With DFT (r2SCAN), we obtain for the SiGe (110)–TiSb interface a γ$_{int}$ of 0.87 J/m².